Computed values

Crystal  Space group  Method  Result
AgAuP₄  Cmmm  r2SCAN  plasma energy 4.33 eV; rms band velocity at the Fermi level 7.67 ×10⁵ m/s; electrical resistivity times electron MFP 21.7 ×10⁻¹⁶ Ω m²; ωp,min 3.26 eV; maximum plasma frequency 5.05 eV; resistivity scaling figure of merit ρλ for the best axis 17.0 ×10⁻¹⁶ Ω m²
MnCo₂Ni₅  Fmm2  r2SCAN  plasma energy 5.67 eV; rms band velocity at the Fermi level 4.37 ×10⁵ m/s; electrical resistivity times electron MFP 9.85 ×10⁻¹⁶ Ω m²; ωp,min 5.50 eV; maximum plasma frequency 5.96 eV; resistivity scaling figure of merit ρλ for the best axis 7.81 ×10⁻¹⁶ Ω m²
Pd₁₂AlSb₃  P4/mmm  r2SCAN  plasma energy 3.19 eV; rms band velocity at the Fermi level 3.57 ×10⁵ m/s; electrical resistivity times electron MFP 19.1 ×10⁻¹⁶ Ω m²; ωp,min 2.54 eV; maximum plasma frequency 3.47 eV; resistivity scaling figure of merit ρλ for the best axis 16.1 ×10⁻¹⁶ Ω m²
CsAg₂MnCl₆  P1̄  r²SCAN+U+rVV10  plasma energy 0.37 eV; rms band velocity at the Fermi level 0.81 ×10⁵ m/s; electrical resistivity times electron MFP 342 ×10⁻¹⁶ Ω m²; ωp,min 0.07 eV; maximum plasma frequency 0.62 eV; resistivity scaling figure of merit ρλ for the best axis 133 ×10⁻¹⁶ Ω m²
La₂AgSe  Cmcm  r²SCAN+rVV10  plasma energy 2.86 eV; rms band velocity at the Fermi level 3.80 ×10⁵ m/s; electrical resistivity times electron MFP 24.0 ×10⁻¹⁶ Ω m²; ωp,min 1.53 eV; maximum plasma frequency 3.52 eV; resistivity scaling figure of merit ρλ for the best axis 16.8 ×10⁻¹⁶ Ω m²
Ba₂CmReO₆  Fm3̄m  r2SCAN  plasma energy 1.90 eV; rms band velocity at the Fermi level 2.39 ×10⁵ m/s; electrical resistivity times electron MFP 33.7 ×10⁻¹⁶ Ω m²; transport spin polarization -100 %
Mg₃Pd₂In₉  Immm  r2SCAN  plasma energy 5.34 eV; rms band velocity at the Fermi level 8.81 ×10⁵ m/s; electrical resistivity times electron MFP 16.1 ×10⁻¹⁶ Ω m²; ωp,min 4.98 eV; maximum plasma frequency 5.80 eV; resistivity scaling figure of merit ρλ for the best axis 14.3 ×10⁻¹⁶ Ω m²
Ta₄ZnAlC₂  P6̄m2  r2SCAN  plasma energy 3.79 eV; rms band velocity at the Fermi level 4.67 ×10⁵ m/s; electrical resistivity times electron MFP 17.3 ×10⁻¹⁶ Ω m²; ωp,min 2.76 eV; maximum plasma frequency 4.21 eV; resistivity scaling figure of merit ρλ for the best axis 14.5 ×10⁻¹⁶ Ω m²
Y2ZnAl2  Immm  r2SCAN  plasma energy 3.79 eV; rms band velocity at the Fermi level 4.45 ×10⁵ m/s; electrical resistivity times electron MFP 16.3 ×10⁻¹⁶ Ω m²; ωp,min 2.39 eV; maximum plasma frequency 4.53 eV; resistivity scaling figure of merit ρλ for the best axis 11.3 ×10⁻¹⁶ Ω m²
YMgGa2  P4/mmm  r2SCAN  plasma energy 5.44 eV; rms band velocity at the Fermi level 9.04 ×10⁵ m/s; electrical resistivity times electron MFP 15.7 ×10⁻¹⁶ Ω m²; ωp,min 5.37 eV; maximum plasma frequency 5.59 eV; resistivity scaling figure of merit ρλ for the best axis 14.2 ×10⁻¹⁶ Ω m²
HfNb₂Ga₂  P4/mbm  r2SCAN  plasma energy 4.02 eV; rms band velocity at the Fermi level 4.18 ×10⁵ m/s; electrical resistivity times electron MFP 13.4 ×10⁻¹⁶ Ω m²; ωp,min 3.03 eV; maximum plasma frequency 5.48 eV; resistivity scaling figure of merit ρλ for the best axis 7.48 ×10⁻¹⁶ Ω m²
La2Pt3ZnAl4  P-4m2  r2SCAN  plasma energy 4.09 eV; rms band velocity at the Fermi level 4.16 ×10⁵ m/s; electrical resistivity times electron MFP 13.6 ×10⁻¹⁶ Ω m²; ωp,min 2.48 eV; maximum plasma frequency 4.69 eV; resistivity scaling figure of merit ρλ for the best axis 10.5 ×10⁻¹⁶ Ω m²
NbVW₂  F4̄3m  r2SCAN  plasma energy 7.49 eV; rms band velocity at the Fermi level 6.25 ×10⁵ m/s; electrical resistivity times electron MFP 6.35 ×10⁻¹⁶ Ω m²
Ba3SnO  Imma  r²SCAN+rVV10  plasma energy 0.47 eV; rms band velocity at the Fermi level 3.99 ×10⁵ m/s; electrical resistivity times electron MFP 955 ×10⁻¹⁶ Ω m²; ωp,min 0.46 eV; maximum plasma frequency 0.48 eV; resistivity scaling figure of merit ρλ for the best axis 923 ×10⁻¹⁶ Ω m²
La₁₂ZnSi₅  Immm  r2SCAN  plasma energy 1.69 eV; rms band velocity at the Fermi level 1.84 ×10⁵ m/s; electrical resistivity times electron MFP 35.3 ×10⁻¹⁶ Ω m²; ωp,min 1.42 eV; maximum plasma frequency 1.82 eV; resistivity scaling figure of merit ρλ for the best axis 30.2 ×10⁻¹⁶ Ω m²
Ca₆In₅Ge  Cmmm  r2SCAN  plasma energy 4.24 eV; rms band velocity at the Fermi level 6.76 ×10⁵ m/s; electrical resistivity times electron MFP 20.2 ×10⁻¹⁶ Ω m²; ωp,min 4.12 eV; maximum plasma frequency 4.43 eV; resistivity scaling figure of merit ρλ for the best axis 19.8 ×10⁻¹⁶ Ω m²
Sc₅HfIr₆  Immm  r2SCAN  plasma energy 5.09 eV; rms band velocity at the Fermi level 5.78 ×10⁵ m/s; electrical resistivity times electron MFP 12.2 ×10⁻¹⁶ Ω m²; ωp,min 2.92 eV; maximum plasma frequency 5.92 eV; resistivity scaling figure of merit ρλ for the best axis 8.95 ×10⁻¹⁶ Ω m²
MgGaAl3  P21/m  r2SCAN  plasma energy 6.88 eV; rms band velocity at the Fermi level 9.79 ×10⁵ m/s; electrical resistivity times electron MFP 10.7 ×10⁻¹⁶ Ω m²; ωp,min 5.82 eV; maximum plasma frequency 7.67 eV; resistivity scaling figure of merit ρλ for the best axis 8.98 ×10⁻¹⁶ Ω m²
Pd₂Pt₈Ge  C2/m  r2SCAN  plasma energy 3.40 eV; rms band velocity at the Fermi level 2.54 ×10⁵ m/s; electrical resistivity times electron MFP 12.5 ×10⁻¹⁶ Ω m²; ωp,min 3.18 eV; maximum plasma frequency 3.54 eV; resistivity scaling figure of merit ρλ for the best axis 11.2 ×10⁻¹⁶ Ω m²
Nb₃Ru₂Au  P4/mmm  r2SCAN  plasma energy 4.95 eV; rms band velocity at the Fermi level 4.46 ×10⁵ m/s; electrical resistivity times electron MFP 9.84 ×10⁻¹⁶ Ω m²; ωp,min 2.87 eV; maximum plasma frequency 5.71 eV; resistivity scaling figure of merit ρλ for the best axis 7.40 ×10⁻¹⁶ Ω m²
ScCu8  I4/mmm  r2SCAN  plasma energy 5.14 eV; rms band velocity at the Fermi level 5.97 ×10⁵ m/s; electrical resistivity times electron MFP 11.7 ×10⁻¹⁶ Ω m²; ωp,min 4.67 eV; maximum plasma frequency 5.98 eV; resistivity scaling figure of merit ρλ for the best axis 9.09 ×10⁻¹⁶ Ω m²
Pd₄Pt₅Ge₄  I4/m  r2SCAN  plasma energy 3.74 eV; rms band velocity at the Fermi level 4.59 ×10⁵ m/s; electrical resistivity times electron MFP 17.8 ×10⁻¹⁶ Ω m²; ωp,min 3.51 eV; maximum plasma frequency 4.17 eV; resistivity scaling figure of merit ρλ for the best axis 15.1 ×10⁻¹⁶ Ω m²
TlCoPaSe₃  Cmcm  r²SCAN+rVV10  plasma energy 0.77 eV; rms band velocity at the Fermi level 1.68 ×10⁵ m/s; electrical resistivity times electron MFP 146 ×10⁻¹⁶ Ω m²; ωp,min 0.17 eV; maximum plasma frequency 1.18 eV; resistivity scaling figure of merit ρλ for the best axis 64.1 ×10⁻¹⁶ Ω m²
CaPd₃Cu₈  P3m1  r2SCAN  plasma energy 4.32 eV; rms band velocity at the Fermi level 5.31 ×10⁵ m/s; electrical resistivity times electron MFP 14.6 ×10⁻¹⁶ Ω m²; ωp,min 3.62 eV; maximum plasma frequency 4.63 eV; resistivity scaling figure of merit ρλ for the best axis 12.8 ×10⁻¹⁶ Ω m²
La3RhZn  Fmmm  r2SCAN  plasma energy 2.60 eV; rms band velocity at the Fermi level 2.97 ×10⁵ m/s; electrical resistivity times electron MFP 23.3 ×10⁻¹⁶ Ω m²; ωp,min 2.34 eV; maximum plasma frequency 2.95 eV; resistivity scaling figure of merit ρλ for the best axis 18.5 ×10⁻¹⁶ Ω m²
WCo₂RuP₄  P6̄m2  r2SCAN  plasma energy 3.48 eV; rms band velocity at the Fermi level 3.78 ×10⁵ m/s; electrical resistivity times electron MFP 16.7 ×10⁻¹⁶ Ω m²; ωp,min 1.99 eV; maximum plasma frequency 4.02 eV; resistivity scaling figure of merit ρλ for the best axis 12.7 ×10⁻¹⁶ Ω m²
Y2MgGe2  P4/mbm  r2SCAN  plasma energy 2.62 eV; rms band velocity at the Fermi level 4.98 ×10⁵ m/s; electrical resistivity times electron MFP 36.6 ×10⁻¹⁶ Ω m²; ωp,min 2.29 eV; maximum plasma frequency 3.18 eV; resistivity scaling figure of merit ρλ for the best axis 24.9 ×10⁻¹⁶ Ω m²
La8GaGe2  C2/m  r2SCAN  plasma energy 2.05 eV; rms band velocity at the Fermi level 2.40 ×10⁵ m/s; electrical resistivity times electron MFP 30.2 ×10⁻¹⁶ Ω m²; ωp,min 1.83 eV; maximum plasma frequency 2.21 eV; resistivity scaling figure of merit ρλ for the best axis 26.7 ×10⁻¹⁶ Ω m²
YbAs₂O₆  P3̄1m  r2SCAN  plasma energy 0.87 eV; rms band velocity at the Fermi level 0.92 ×10⁵ m/s; electrical resistivity times electron MFP 116 ×10⁻¹⁶ Ω m²; ωp,min 0.68 eV; maximum plasma frequency 0.95 eV; resistivity scaling figure of merit ρλ for the best axis 116 ×10⁻¹⁶ Ω m²